Calculations on Sr2CaIrO6 in P21/c with DFT (r2SCAN) (remark: without LO-TO splitting) yield a highest zone-center phonon of 751 cm-1.
With HSE06 + spin-orbit coupling, we obtain for MgNb4O10 in P1, triclinic a undoped Seebeck coefficient (600 K) of -530 μV/K and a undoped Seebeck coefficient (900 K) of -418 μV/K.
With DFT (r2SCAN), we obtain for Li6AgBr8 in Fm-3m, cubic a nearest neighbours (Ag–Br) of 2.75 Å and a nearest neighbours (Li–Br) of 2.75 Å.
Calculations on In2GaP3 in I-4m2 (-2.25% biaxial strain in the (001) plane, other dimensions held) with DD-r2SCANH yield a calculated band gap of 1.91 eV.
With DFT (r2SCAN), we obtain for Ni7AlSb2As2 in I4/mmm, tetragonal a volume of 15.1 Å³/atom.
Calculations on RbAgHgBr5 in C2/c with r2SCAN+rVV10 yield a states at Fermi level with spin-orbit coupling of 0.25 per eV per atom.
Calculations on Pd8SnAs2 in C2/m, monoclinic with DFT (r2SCAN) yield a states at the Fermi level per eV per atom of its element (Pd 4d) of 0.29, a states at the Fermi level per eV per atom of its element (Sn 5s) of 0.069, a states at the Fermi level per eV per atom of its element (Sn 5p) of 0.58, a states at the Fermi level per eV per atom of its element (As 4s) of 0.069 and a states at the Fermi level per eV per atom of its element (As 4p) of 0.42.
Calculations on LiInW2O8 in C2/c, monoclinic (temp. 300 K) with DFT (r2SCAN) yield a median speed (heat carriers along the best direction) of 1.9 km/s and a median lifetime (heat carriers along the best direction) of 8.7 ps.